First-principles data

Calculations on Tl5Se2Br [I4/mcm] with HSE06+D3 yield a total spin moment per formula unit of 0.00 μB.
With r2SCAN+D4, we obtain for tetragonal AcBrO [#129] a total magnetic moment of 0.00 μB per formula unit.
Calculations on tetragonal Co5Ge2Si3 [#123] with PBE (remark: another spin order may be lower) yield a total magnetic moment of 2.68 μB/formula unit.
With r2SCAN, we obtain for rhombohedral BaMgSe5Sr3 [#160] a net magnetic moment of 0.00 μB/formula unit.